Within r²SCAN, Ba2AgAl2 (space group C2/c) is found to have a per-atom electron population of the occupied Ba(5p) states of 6.0, an occupied Ba 5p band centre relative to E_F of -14.25 eV, a per-atom electron population of the occupied Ag(4d) states of 9.8, an occupied Ag 4d band centre relative to E_F of -5.21 eV, a per-atom electron population of the occupied Al(3p) states of 2.9 and an occupied Al 3p band centre relative to E_F of -1.89 eV. SrP₅ (space group P2₁, No. 4) was studied in r²SCAN, where its per-atom electron population of the occupied P(3p) states equals 3.6 and its centre of gravity of the occupied P 3p states with respect to the top of the valence band equals -3.58 eV. Within r²SCAN, Sr2Au3Sn4Bi (space group P-4m2) is found to have a per-atom electron population of the occupied Bi(6s) states of 1.8, an occupied Bi 6s band centre relative to E_F of -11.53 eV, a per-atom electron population of the occupied Bi(6p) states of 3.3 and an occupied Bi 6p band centre relative to E_F of -4.00 eV. Nb₆P₂N (space group C2/m, No. 12) was studied in r²SCAN, where its per-atom electron population of the occupied Nb(4d) states equals 4.1, its occupied Nb 4d band centre relative to E_F equals -2.79 eV, its per-atom electron population of the occupied P(3p) states equals 3.5, its occupied P 3p band centre relative to E_F equals -5.09 eV, its per-atom electron population of the occupied N(2p) states equals 4.0 and its occupied N 2p band centre relative to E_F equals -6.21 eV. Within r²SCAN, Ti₂PdSn (space group P4/mmm, No. 123) is found to have a per-atom electron population of the occupied Sn(5p) states of 3.1 and an occupied Sn 5p band centre relative to E_F of -3.40 eV. Within r²SCAN+rVV10, Li2Cu2NpTe4 (space group C2/m) is found to have a per-atom electron population of the occupied Cu(3d) states of 9.8, an occupied Cu 3d band centre relative to E_F of -2.60 eV, a per-atom electron population of the occupied Np(6d) states of 2.4, a per-atom electron population of the occupied Np(5f) states of 4.1, an occupied Np 5f band centre relative to E_F of -0.88 eV and a per-atom electron population of the occupied Te(5s) states of 1.7. Within r²SCAN, YMgZn₅ (space group Pnma, No. 62) is found to have a per-atom electron population of the occupied Y(4d) states of 3.0, an occupied Y 4d band centre relative to E_F of -2.17 eV, a per-atom electron population of the occupied Zn(3d) states of 10 and an occupied Zn 3d band centre relative to E_F of -7.73 eV. AuScO₃ (space group Cmmm, No. 65) was studied in r²SCAN, where its per-atom electron population of the occupied Au(5d) states equals 8.8, its centre of gravity of the occupied Au 5d states with respect to the top of the valence band equals -3.90 eV, its per-atom electron population of the occupied Sc(3d) states equals 1.2, its centre of gravity of the occupied Sc 3d states with respect to the top of the valence band equals -3.05 eV, its per-atom electron population of the occupied O(2p) states equals 5.0 and its centre of gravity of the occupied O 2p states with respect to the top of the valence band equals -3.00 eV. Within r²SCAN+rVV10, Ce₃Pt₃Bi₄ (space group I4̄3d, No. 220) is found to have a per-atom electron population of the occupied Bi(6s) states of 1.7, an occupied Bi 6s band centre relative to E_F of -11.01 eV, a per-atom electron population of the occupied Bi(6p) states of 3.3 and an occupied Bi 6p band centre relative to E_F of -2.65 eV. Within r²SCAN, Ti₂Pd₃Au₄ (space group C2/m, No. 12) is found to have a per-atom electron population of the occupied Ti(3d) states of 2.8, an occupied Ti 3d band centre relative to E_F of -2.30 eV, a per-atom electron population of the occupied Pd(4d) states of 9.3, an occupied Pd 4d band centre relative to E_F of -3.06 eV, a per-atom electron population of the occupied Au(5d) states of 9.6 and an occupied Au 5d band centre relative to E_F of -4.97 eV. EuSnTeO₆ (space group P312, No. 149) was studied in r²SCAN, where its per-atom electron population of the occupied O(2p) states equals 4.8 and its occupied O 2p band centre relative to E_F equals -5.68 eV. bayerite Al(OH)3 (space group P21/c) was studied in r²SCAN+rVV10, where its per-atom electron population of the occupied Al(3p) states equals 0.7, its centre of gravity of the occupied Al 3p states with respect to the top of the valence band equals -3.71 eV, its per-atom electron population of the occupied O(2p) states equals 5.1, its centre of gravity of the occupied O 2p states with respect to the top of the valence band equals -2.52 eV, its per-atom electron population of the occupied H(1s) states equals 0.3 and its centre of gravity of the occupied H 1s states with respect to the top of the valence band equals -5.43 eV. Within r²SCAN, ZrTi4Ru (space group C2/m) is found to have a per-atom electron population of the occupied Zr(4d) states of 3.2, an occupied Zr 4d band centre relative to E_F of -1.87 eV, a per-atom electron population of the occupied Ti(3d) states of 2.9, an occupied Ti 3d band centre relative to E_F of -1.46 eV, a per-atom electron population of the occupied Ru(4d) states of 7.4 and an occupied Ru 4d band centre relative to E_F of -2.82 eV. Within r²SCAN+rVV10, C₈H₇BrO (space group Cc, No. 9) is found to have a per-atom electron population of the occupied Br(4p) states of 5.0 and a centre of gravity of the occupied Br 4p states with respect to the top of the valence band of -1.89 eV. Within r²SCAN, MgFe₆Ga₆ (space group Immm, No. 71) is found to have a per-atom electron population of the occupied Fe(3d) states of 6.8, an occupied Fe 3d band centre relative to E_F of -2.62 eV, a per-atom electron population of the occupied Ga(4s) states of 1.3, an occupied Ga 4s band centre relative to E_F of -6.80 eV, a per-atom electron population of the occupied Ga(4p) states of 2.5 and an occupied Ga 4p band centre relative to E_F of -3.68 eV. Within r²SCAN, Ti6Ge2As (space group P-62m) is found to have a per-atom electron population of the occupied As(4s) states of 1.5, an occupied As 4s band centre relative to E_F of -12.40 eV, a per-atom electron population of the occupied As(4p) states of 3.8 and an occupied As 4p band centre relative to E_F of -4.50 eV. Remeika phase Pr₃Rh₄Sn₁₃ was studied in r²SCAN, where its per-atom electron population of the occupied Sn(5p) states equals 2.5 and its occupied Sn 5p band centre relative to E_F equals -3.19 eV. Within r²SCAN, Y₃RhPt₂ZnIn₂ (space group Amm2, No. 38) is found to have a per-atom electron population of the occupied Zn(3d) states of 9.9, an occupied Zn 3d band centre relative to E_F of -7.12 eV, a per-atom electron population of the occupied In(5s) states of 1.2, an occupied In 5s band centre relative to E_F of -6.02 eV, a per-atom electron population of the occupied In(5p) states of 2.2 and an occupied In 5p band centre relative to E_F of -2.77 eV. Within r²SCAN, VCrAs₄ (space group Cm, No. 8) is found to have a per-atom electron population of the occupied V(3d) states of 4.0, an occupied V 3d band centre relative to E_F of -1.91 eV, a per-atom electron population of the occupied Cr(3d) states of 5.1, an occupied Cr 3d band centre relative to E_F of -2.12 eV, a per-atom electron population of the occupied As(4s) states of 1.7 and an occupied As 4s band centre relative to E_F of -11.10 eV. C₈H₂₀F₆N₄O₆PRh₂ (space group P1̄, No. 2) was studied in r²SCAN+rVV10, where its per-atom electron population of the occupied C(2p) states equals 2.5, its centre of gravity of the occupied C 2p states with respect to the top of the valence band equals -5.71 eV, its per-atom electron population of the occupied P(3p) states equals 0.8, its centre of gravity of the occupied P 3p states with respect to the top of the valence band equals -9.15 eV, its per-atom electron population of the occupied O(2p) states equals 4.8 and its centre of gravity of the occupied O 2p states with respect to the top of the valence band equals -4.97 eV. Within r²SCAN+U, Pb₇Fe₇F₃₄ (space group P1̄, No. 2) is found to have a per-atom electron population of the occupied Pb(6s) states of 1.9, a centre of gravity of the occupied Pb 6s states with respect to the top of the valence band of -6.57 eV, a per-atom electron population of the occupied Pb(6p) states of 0.6, a centre of gravity of the occupied Pb 6p states with respect to the top of the valence band of -5.62 eV, a per-atom electron population of the occupied Fe(3d) states of 5.6 and a centre of gravity of the occupied Fe 3d states with respect to the top of the valence band of -7.19 eV. Ti₄GaN₂ (space group Cmcm, No. 63) was studied in r²SCAN, where its per-atom electron population of the occupied Ti(3d) states equals 2.7, its occupied Ti 3d band centre relative to E_F equals -2.47 eV, its per-atom electron population of the occupied Ga(4s) states equals 1.2, its occupied Ga 4s band centre relative to E_F equals -7.15 eV, its per-atom electron population of the occupied Ga(4p) states equals 2.6 and its occupied Ga 4p band centre relative to E_F equals -2.63 eV. Within r²SCAN, CrFe5 (space group C2/m) is found to have a per-atom electron population of the occupied Cr(3d) states of 5.1, an occupied Cr 3d band centre relative to E_F of -3.02 eV, a per-atom electron population of the occupied Fe(3d) states of 6.7 and an occupied Fe 3d band centre relative to E_F of -2.78 eV. La₂Mg₁₆Sn (space group R3m, No. 160) was studied in r²SCAN, where its per-atom electron population of the occupied Sn(5p) states equals 4.0 and its occupied Sn 5p band centre relative to E_F equals -2.63 eV. La₂WO₄(TeO₃)₂ (space group C2/c, No. 15) was studied in r²SCAN, where its per-atom electron population of the occupied La(5d) states equals 1.1, its centre of gravity of the occupied La 5d states with respect to the top of the valence band equals -3.00 eV, its per-atom electron population of the occupied La(4f) states equals 0.2, its centre of gravity of the occupied La 4f states with respect to the top of the valence band equals -2.01 eV, its per-atom electron population of the occupied W(5d) states equals 3.1 and its centre of gravity of the occupied W 5d states with respect to the top of the valence band equals -3.98 eV. orthorhombic perovskite NdTiO₃ was studied in r²SCAN+U, where its per-atom electron population of the occupied Nd(5d) states equals 1.2, its centre of gravity of the occupied Nd 5d states with respect to the top of the valence band equals -5.48 eV, its per-atom electron population of the occupied Ti(3d) states equals 2.1, its centre of gravity of the occupied Ti 3d states with respect to the top of the valence band equals -3.67 eV, its per-atom electron population of the occupied O(2p) states equals 5.0 and its centre of gravity of the occupied O 2p states with respect to the top of the valence band equals -4.95 eV. Eu₃FeO₆ (space group Cmc2₁, No. 36) was studied in r²SCAN+U, where its per-atom electron population of the occupied O(2p) states equals 4.9 and its centre of gravity of the occupied O 2p states with respect to the top of the valence band equals -2.48 eV. Sr2SeAt2 (space group P-3m1) was studied in r²SCAN+rVV10, where its per-atom electron population of the occupied Se(4p) states equals 5.5, its centre of gravity of the occupied Se 4p states with respect to the top of the valence band equals -1.42 eV, its per-atom electron population of the occupied At(6p) states equals 5.7 and its centre of gravity of the occupied At 6p states with respect to the top of the valence band equals -1.08 eV. Within r²SCAN+rVV10, RbAuI2Br6 (space group P-1) is found to have a per-atom electron population of the occupied Br(4p) states of 5.3 and a centre of gravity of the occupied Br 4p states with respect to the top of the valence band of -1.92 eV. NaSbF₆ (space group Fm3̄m, No. 225) was studied in r²SCAN, where its per-atom electron population of the occupied Sb(5s) states equals 0.6, its centre of gravity of the occupied Sb 5s states with respect to the top of the valence band equals -6.51 eV, its per-atom electron population of the occupied Sb(5p) states equals 0.8, its centre of gravity of the occupied Sb 5p states with respect to the top of the valence band equals -3.40 eV, its per-atom electron population of the occupied F(2p) states equals 5.6 and its centre of gravity of the occupied F 2p states with respect to the top of the valence band equals -1.22 eV. Within r²SCAN+rVV10, C₂₁H₁₅BrOS (space group P1̄, No. 2) is found to have a per-atom electron population of the occupied S(3p) states of 4.0, a centre of gravity of the occupied S 3p states with respect to the top of the valence band of -2.69 eV, a per-atom electron population of the occupied Br(4p) states of 5.0 and a centre of gravity of the occupied Br 4p states with respect to the top of the valence band of -2.84 eV. Cs₄AgI₂Cl (space group P2/m, No. 10) was studied in r²SCAN+rVV10, where its per-atom electron population of the occupied Cs(5p) states equals 6.0, its centre of gravity of the occupied Cs 5p states with respect to the top of the valence band equals -8.62 eV, its per-atom electron population of the occupied Ag(4d) states equals 10, its centre of gravity of the occupied Ag 4d states with respect to the top of the valence band equals -2.88 eV, its per-atom electron population of the occupied I(5p) states equals 5.7 and its centre of gravity of the occupied I 5p states with respect to the top of the valence band equals -2.10 eV.